First-principles data

Formula  Symmetry  Functional  Mean Bader charge (Ca) [e]  Mean Bader charge (Au) [e]  Mean Bader charge (Ge) [e]  Mean Bader charge (Se) [e]
CaAu2GeSe4  I222  r2SCAN+rVV10  1.54  -0.04  0.97  -0.61